First-principles data

Ag2Cu3In (P-62m) by AM05 => unit cell volume 89.60 Å³, number of formula units Z 1